Computed values

1. Ag2CuAl4 (space group #44): PET-OMat-S (machine-learned potential) conventional cell volume (14 atoms) 222.8 Å³, volume per atom 15.92 Å³
2. KSrHfBiO6 (space group #129): DFT (PBEsol) conventional cell volume 283.5 Å³, number of formula units Z 2, volume per atom 14.18 Å³
3. In3AsS3 (space group #8): DFT (r2SCAN) conventional cell volume 393.8 Å³, number of formula units Z 2
4. Sn4SSe2Te (space group #160): hybrid DFT (HSE06) conventional cell volume (hexagonal axes) 676.2 Å³, number of formula units Z 3
5. InGa2AlAs4 (space group #121): PET-OMAD-S (machine-learned potential) conventional cell volume 385.1 Å³, number of formula units Z 2
6. Pd12SnSb3 (space group #123): DFT (r2SCAN) conventional cell volume (16 atoms) 259.2 Å³
7. KCr22S36 (space group #2): r²SCAN+U conventional cell volume 1195 Å³, number of atoms in the cell 59
8. ordered InP0.25As0.75 (space group #8): DFT (PBE) conventional cell volume 461.0 Å³, number of atoms in the cell 16
9. SiTe (space group #36): r²SCAN+rVV10 conventional cell volume 229.8 Å³, number of formula units Z 4
10. GdMnGe2 (space group #71): PBE+U conventional cell volume (Z = 12) 898.1 Å³
11. Zr2AlC MAX phase: DFT (r2SCAN) conventional cell volume 139.2 Å³, number of atoms in the cell 8, volume per atom 17.40 Å³
12. CdSnO2 (space group #129): r²SCAN+D3(BJ) conventional cell volume 127.2 Å³, number of atoms in the cell 8